We ran DFT (r2SCAN) on MnPa4O10 [I4/m] (remark: metallic, and in good metals electrons carry most of the heat) and found that its bulk over shear modulus is 2.55, its longitudinal sound speed is 5.54 km/s, its transverse sound speed is 2.81 km/s, its mean sound speed is 3.15 km/s, its Debye temperature is 399 K and its minimum lattice thermal conductivity is 1.1 W/(m K). When ordered Ga0.75Al0.25 [No. 44] is calculated with DFT (r2SCAN), the reflectance (450 nm) is 96 %, the reflectance (550 nm) is 96 %, the reflectance (633 nm) is 96 % and the reflectance (650 nm) is 96 %. We ran DFT (r2SCAN) on B6Co12Nd [No. 166] and found that its bulk modulus is 214 GPa. We ran DFT (r2SCAN) on ClEu5O12P3 [No. 176] and found that its bulk modulus is 78 GPa. We ran DFT (r2SCAN) on Mg2RuSi2 [No. 12] and found that its mean interband ε2 from 800 to 2500 nm is 31. When OsPTe [No. 14] is calculated with r2SCAN+rVV10, the theoretical band gap is 1.5 eV. When elpasolite CrF6NaRb2 is calculated with r2SCAN+U, the shear modulus is 29 GPa and the Young's modulus is 73 GPa. When Ca2CoPt3Ge4 [P-4m2] is calculated with DFT (r2SCAN) (remark: metallic, and in good metals electrons carry most of the heat), the bulk over shear modulus is 3.19, the longitudinal sound speed is 4.18 km/s, the transverse sound speed is 1.97 km/s, the mean sound speed is 2.21 km/s, the Debye temperature is 250 K and the minimum lattice thermal conductivity is 0.65 W/(m K). We ran r2SCAN with HSE06 band edges on a RuZn3/AlN(0001) Schottky contact (remark: this method failed its lab check) and found that its electron barrier is 2.51 eV and its hole barrier is 3.10 eV. We ran r2SCAN+rVV10 on BaLa4Sb5 [No. 71] and found that its band centre from the Fermi level (filled shells, Sb 5s) is -7.95 eV, its electrons per atom (filled shells, Sb 5p) is 4.0 and its band centre from the Fermi level (filled shells, Sb 5p) is -1.12 eV. When Ca2HfTiO6 [P4/mbm] is calculated with MACE-MPA-0+D3(BJ) (machine-learned potential), the highest zone-centre vibration of the computed cell is 852.3 cm⁻¹ and the energy relative to the I4/m order is 4.903 meV/atom. We ran vdW-DF3-opt2 on calcium difluoride (CaF2) [No. 225] and found that its formation energy is -4.1 eV/atom. Experimentally, it has a formation enthalpy of -1228 kJ/mol (fluorite, 298.15 K). We ran DFT (r2SCAN) on AsC2Ta4Zn [No. 187] and found that its formation energy is -0.5 eV/atom. When BaAg2GaF8 [P-1] is calculated with DFT (r2SCAN), the distance to the next valence band of its spin is 0.32 eV. When C2Fe2Sc [No. 70] is calculated with DFT (r2SCAN), the colour CIELAB (L*) is 76, the colour CIELAB (a*) is -2, the colour CIELAB (b*) is 3 and the colour CIELAB (C*) is 4. When GaZn2Zr2 [No. 12] is calculated with DFT (r2SCAN), the interband ε2 (3 eV) is 12 and the interband ε2 (5 eV) is 11. We ran r2SCAN with HSE06 band edges on S on O's site in orthorhombic-I HfO2 [Pbca] (site 8c at 0.13 0.71 0.37, in the growth that favours it most) (remark: further charges may be stable) and found that its formation energy with Fermi level at valence band top (charge +4) is -4.17 eV, its formation energy with Fermi level at valence band top (charge +3) is -2.23 eV, its formation energy with Fermi level at valence band top (charge +2) is -1.64 eV, its formation energy with Fermi level at valence band top (charge +1) is 0.50 eV and its formation energy with Fermi level at valence band top (charge 0) is 2.11 eV. We ran r2SCAN + spin-orbit coupling on Hf3N6P [No. 36] (remark: The undoped crystal's own electrons and holes change the coefficient by 10 μV/K or more up to 10²¹ per cm³ at 300 K, up to 10²¹ at 600 K and up to 10²¹ at 900 K, and the second set's often at heavier doping and lower temperature too. Those values, of which some even have their sign reversed, hang on the overlap, and on giving electrons and holes the same relaxation time. r2SCAN can close a real gap. HSE06 gives these bands no gap) and found that its undoped conductivity over relaxation time (a, 300 K) is 3.6 ×10¹⁸ per Ω m s, its undoped conductivity over relaxation time (a, 600 K) is 4.3 ×10¹⁸ per Ω m s, its undoped conductivity over relaxation time (a, 900 K) is 5.3 ×10¹⁸ per Ω m s, its undoped conductivity over relaxation time (b, 300 K) is 4.2 ×10¹⁸ per Ω m s, its undoped conductivity over relaxation time (b, 600 K) is 4.4 ×10¹⁸ per Ω m s and its undoped conductivity over relaxation time (b, 900 K) is 4.7 ×10¹⁸ per Ω m s. We ran DFT (r2SCAN) on Ba3O9Ru2 [No. 167] and found that its mean Bader basin volume (Ba) is 22.3 Å³, its mean Bader basin volume (Ru) is 9.4 Å³ and its mean Bader basin volume (O) is 12.8 Å³. We ran hybrid DFT (HSE06) on Bi2O6Ra3 [No. 139] and found that its theoretical band gap is 1.3 eV. When CuNb2Sn [No. 123] is calculated with DFT (r2SCAN), the reflectance (450 nm) is 50 %, the reflectance (550 nm) is 50 %, the reflectance (633 nm) is 51 % and the reflectance (650 nm) is 52 %. We ran DFT (r2SCAN) on Au2Sc2Zn15 [No. 166] and found that its mean Bader charge (Sc) is 1.56 e, its mean Bader charge (Au) is -0.88 e and its mean Bader charge (Zn) is -0.09 e. We ran rVV10 on CrFeH [Pmma] and found that its lowest optical phonon at the zone centre (negative if imaginary) is 171.9 cm⁻¹. We ran DFT (r2SCAN) on As on Si's site next to S on O's site in alpha-quartz SiO2 [P3221] and found that its transition level above valence band (+1/0) is 3.32 eV and its transition level above valence band (0/-1) is 3.41 eV. We ran DFT (r2SCAN) on Mo4PtTa5 [No. 123] and found that its shear modulus is 81.1 GPa, its Young's modulus is 219 GPa, its Poisson ratio is 0.35, its density is 14.8 g/cm³, its hydrostatic bulk modulus is 244 GPa and its universal anisotropy index is 0.48. When Ir2ZnAl8 [C2/m] is calculated with DFT (r2SCAN), the colour CIELAB (L*) is 79, the colour CIELAB (a*) is -2, the colour CIELAB (b*) is 1 and the colour CIELAB (C*) is 2. When an Au3In/AlGaSb2(001) Schottky contact is calculated with r2SCAN with HSE06 band edges (remark: this method failed its lab check), the electron barrier is 0.58 eV and the hole barrier is 0.26 eV. We ran DFT (r2SCAN) on AuLa2P4Pd3 [No. 115] and found that its plasma frequency is 3.38 eV, its rms Fermi velocity is 5.23 ×10⁵ m/s, its resistivity times mean free path is 23.7 ×10⁻¹⁶ Ω m², its lowest plasma frequency is 2.55 eV, its highest plasma frequency is 3.73 eV and its resistivity times mean free path along best axis is 19.5 ×10⁻¹⁶ Ω m². We ran DFT (r2SCAN) on Y3Mg3CuZnGa [P-6] and found that its shear modulus is 35.4 GPa, its Young's modulus is 89.2 GPa, its Poisson ratio is 0.26, its density is 4.48 g/cm³, its hydrostatic bulk modulus is 62.4 GPa and its universal anisotropy index is 1.2. When KV(SO4)2 [C2/m] is calculated with r2SCAN+U, the gap slope with pressure is 4.7 meV/GPa, the theoretical gap slope with log volume is -0.15 eV, the theoretical least direct gap slope with log volume is -0.12 eV, the log moment slope with log volume is 0.03 and the hydrostatic bulk modulus is 31.4 GPa. When Ba4PtO6 [R-3c] is calculated with DFT (r2SCAN), the nearest neighbours (Pt–O) is 2.09 Å and the nearest neighbours (Ba–O) is 2.62 Å. When Cs2IrKO6 [No. 225] is calculated with DFT-PBEsol, the theoretical band gap is 0.5 eV.